Computed values

At the AM05 level, trigonal In$_{2}$NP (space group P3m1) (P3m1 order with 12% unlike pairs) (remark: doubtful: it includes the strain energy of another functional's geometry) shows an energy relative to the P3m1 order with 25% unlike pairs of -9.017 meV/atom.